We ran TM on the PdIr2Fe (11-20) surface (space group No. 166) (8.1 Å thick layer) and found that its electron work function is 4.7 eV. When the SnCo3B (100) surface (space group No. 221) (terminated by Co2B over CoSn) is calculated with r2SCAN, the electron work function is 5.2 eV. When the V5MnO12 (001) surface (space group No. 5) (terminated by a half layer of O over O and MnV2O2) is calculated with r2SCAN, the electron work function is 5.0 eV. We ran r2SCAN on the TiZrGeSi3 (100) surface (space group No. 5) (4.3 Å thick layer) and found that its electron work function is 4.0 eV. When the Ru2NbTi (102) surface (space group No. 123) is calculated with PBEsol, the electron work function is 4.5 eV. We ran r2SCAN on the antiperovskite CuMn3N (110) surface (terminated by MnCuN over 2 Mn) and found that its electron work function is 3.9 eV. When a (100)-cut slab of SnPd2Ca (≈8-Å-thick layer with the outermost Sn substituted by Al, indices in the ordered crystal's lattice basis) is calculated with HISS, the electron work function is 2.8 eV. When the (100) surface of Y12Ni6Sn (space group Im-3) (ending in Ni over 4 Y and Y4Ni4Sn) is calculated with r2SCAN, the electron work function is 3.2 eV. When the AlTi3C2 (10-10) surface (space group No. 194) is calculated with r2SCAN, the electron work function is 3.9 eV. When a 2D form of TaZr2Se6 is calculated with PBEsol, the electron work function is 5.1 eV. We ran r2SCAN on the In5IrPr (001) surface (space group No. 123) (terminated by PrIn over 2 In) and found that its electron work function is 3.4 eV. When the (101) surface of La4Bi2O (space group I4/mmm) (ending in La over Bi) is calculated with r²SCAN+rVV10, the electron work function is 2.8 eV. We ran r2SCAN on the Sn2Pd2Sc (001) surface (space group No. 59) (terminated by a half layer of Pd over 2 Sn) and found that its electron work function is 4.7 eV. We ran vdW-DF3-opt2 on Nb(W) in a sheet of MoWTe4 (site fraction 1/6) and found that its electron work function is 5.2 eV. We ran r2SCAN on the Heusler MnCo2Si (111) surface (space group No. 225) (terminated by Mn over Co) and found that its electron work function is 4.0 eV. We ran r2SCAN on the CoLa (001) surface (space group No. 141) and found that its electron work function is 2.5 eV.